DFT results

Within DFT (r2SCAN), BaRhIrO6 [P312, #149] is found to have an elastic constant (C11) of 207 GPa, an elastic constant (C12) of 130 GPa, an elastic constant (C13) of 50.8 GPa, an elastic constant (C33) of 93.8 GPa, an elastic constant (C44) of 30.0 GPa and an elastic constant (C15) of -14.1 GPa.